{"formula": "Be4TeSe3", "sg": "P-43m, no. 215", "xc": "WC", "remark": "doubtful: it includes the strain energy of another functional's geometry", "BeTe–BeSe mixing energy (F-43m endmembers as reference) [meV atom⁻¹]": 30.30}